Calculated properties

Crystal & Symmetry & System & Method & Remark & Result \\
\hline
TiPd3Pt4 & I4/mmm & - & r²SCAN & - & absorptive part of the interband relative permittivity at 0.5 eV 87; absorptive part of the interband relative permittivity at 0.75 eV 75; absorptive part of the interband relative permittivity at 1 eV 68; absorptive part of the interband relative permittivity at 1.25 eV 66; absorptive part of the interband relative permittivity at 1.5 eV 55; absorptive part of the interband relative permittivity at 2 eV 30 \\
monoclinic CsCaAsO4 & P2_1/m & - & r²SCAN & - & energy above hull (E_hull) 1 meV per atom; cohesive energy (E_coh) 4.68 eV/atom; ρ 3.98 g/cm3 \\
hexagonal Ta2V3Si & P6_3/mmc & - & r²SCAN & - & dimensionless electron–phonon coupling (EPC) strength λ 0.85; partial λ of the lowest three phonon branches relative to λ_tot 19 %; critical temperature for superconductivity 9.1 K; anisotropic Tc 9.4 K; Tc^McMillan 9.6 K; Tc (Allen-Dynes) 10 K \\
orthorhombic V3GaC & Cmcm & silicon-on-carbon substitution (Si_C), 1/6 substitution & optPBE-vdW & doubtful: it includes the strain energy of another functional's geometry & energy of substitution 3.39 eV \\
TaW4Mo5 & P4/mmm & - & r²SCAN & - & stiffness coefficient c11 510 GPa; stiffness coefficient c12 172 GPa; stiffness coefficient c13 175 GPa; stiffness coefficient c33 502 GPa; stiffness coefficient c44 117 GPa; stiffness coefficient c66 118 GPa \\
tetragonal Hf2CoPt9 & P4/mmm & - & r²SCAN & - & formation enthalpy -0.81 eV/atom \\
Sc3AgAu2 & P4/mmm & - & r²SCAN & - & reflectivity at 450 nm 31 %; reflectivity at 550 nm 29 %; reflectivity at 633 nm 48 %; reflectivity at 650 nm 51 % \\
monoclinic Mg6Se5S & C2/m & temp. 300 K & r²SCAN & - & third-order force as a percentage of the second-order force for classical thermal displacements 20; percent of heat-carrying phonon scattering due to four-phonon processes 11 \\
TaC (100)/monolayer ZrSe3 junction & - & - & r2SCAN+rVV10 with HSE06 band edges & the sheet didn't stay whole; this method failed a lab check: a barrier's change between two contacts, against spectra & electron barrier height 0.335 eV; hole barrier height 0.889 eV \\
orthorhombic ThReB4 & Cmmm & - & r²SCAN & - & DOS at the Fermi level (SOC included) 0.21 per eV per atom \\
rhombohedral Mg2Cu3P & R-3m & - & HSE & - & lowest zone-centre optic mode frequency (negative when imaginary) 98.46 cm-1 \\
rhombohedral PaNpO4 & R-3m & - & r²SCAN & - & calculated smallest direct band-gap energy Eg,dir 0.25 eV \\
monoclinic La6IrCl11 & C2/m & - & r2SCAN+SOC & - & valence-band spin splitting 0.00 meV; valence-band spin-splitting constant 0.00 eV Å; conduction-band spin splitting 0.00 meV; conduction-band spin-splitting constant α 0.00 eV Å \\
tetragonal HfPd12In3 & P4/mmm & - & HSE & - & DOS within ~0.4 eV of EF 0.369 states/eV per atom \\
monoclinic Al7BN8 & Cm & beryllium-on-boron substitution (Be_B) & r2SCAN with HSE06 band edges & further charges may be stable & ZPL energy for electron capture by the 0 charge state 4.02 eV; relaxation energy E_rel (electron capture, initial charge 0) 1.05 eV; mean phonon energy ħω for electron capture at q = 0 69 meV; Huang–Rhys factor S (lower bound, electron capture, q = 0) 15.1; classical NMP barrier (e⁻ capture, initial charge state 0) 2.11 eV; emission peak energy for radiative electron capture in charge state 0 2.98 eV \\
tetragonal Sr2NiN2 & I4/mmm & temp. 600 K & r²SCAN & - & κ_lat (a axis) 4.2 W/m·K; κL along b 4.2 W/m·K; κL along c 4.7 W/m·K \\
orthorhombic CuSe & - & iodine-on-selenium substitution (I_Se) (4-fold site), 1/18 substitution & LDA & - & DOS within ~0.4 eV of EF 0.381 states/eV per atom \\
cubic Mn3WO6 & Pa-3 & - & r2SCAN+U & - & μ₀M (noncollinearity allowed) 0.00 T; energy of the FM state above the lowest magnetic order (collinear or noncollinear) 50 meV per magnetic atom \\
orthorhombic CrMnSb2O8(010) & Cmmm & film thickness 9.9 Å & GGA-PBEsol & not the ground state & surface energy 0.57 J/m2 \\
triclinic C11H9NO2Se & P-1 & - & r2SCAN+rVV10 & - & energy above hull (E_hull) 368 meV per atom; cohesive energy (E_coh) 4.95 eV/atom; ρ 1.79 g/cm3 \\
orthorhombic Sr2Cu2O3 & Fdd2 & - & r²SCAN & - & average volume per atom 15.9 Å³ per atom \\
InP4N7 & Pmn21 & at 300 K & r²SCAN & - & third-order force as a percentage of the second-order force for classical thermal displacements 11; percent of heat-carrying phonon scattering due to four-phonon processes 9; percentage contribution of tunneling to thermal conductivity 5 \\
Ti2InN & R-3m & - & GGA-PBEsol & - & DOS within ~0.2 eV of EF 0.686 states/eV per atom; avg. Fermi velocity vF 2.446 10⁵ m/s; Drude plasma energy ħω_p averaged over directions 3.345 eV; Drude ħω_p (ab-plane component) 3.277 eV; ωp ∥ c 3.479 eV; product of resistivity and electron mean free path along the c direction 15.03 10⁻¹⁶ Ω m² \\
monoclinic YPaSe4 & C2/m & temp. 300 K & r2SCAN+rVV10 & - & frequency at which the normalised accumulated lattice thermal conductivity reaches 50% 36 cm-1; frequency at which the normalised accumulated lattice thermal conductivity reaches 90% 93 cm-1 \\